Compound	Symmetry	Method	Imaginary part of the dielectric constant due to interband transitions at 0.5 eV	Imaginary part of the dielectric constant due to interband transitions at 0.75 eV	Imaginary part of the dielectric constant due to interband transitions at 1 eV	Imaginary part of the dielectric constant due to interband transitions at 1.25 eV	Imaginary part of the dielectric constant due to interband transitions at 1.5 eV	Imaginary part of the dielectric constant due to interband transitions at 2 eV
tetragonal ScCu4Zn8	I4/mmm	DFT-r2SCAN	157	77	42	29	24	12